1. GaPtNb [#216]: r2SCAN-L (remark: doubtful) harmonic mean of the directional hole effective masses 0.209 mₑ